Computed values

Crystal	Space group	Functional	Unit cell volume [Å³]	Number of atoms in the cell
Ti3Sn2Sb2	C2/m, monoclinic	PBEsol	306.1	14